Within a learned potential, amorphous Si61Al39 oxide is found to have a mass per unit volume of 2.386 g cm⁻³, a number density (ρ_N) of 71.288 atoms/nm³ and an average cation coordination of 4.083.
Within GGA-PBEsol, tetragonal TiSnGe₂Te₂ (space group #99) is found to have a softest optical mode frequency at q = 0 (negative if unstable) of 39.29 1/cm.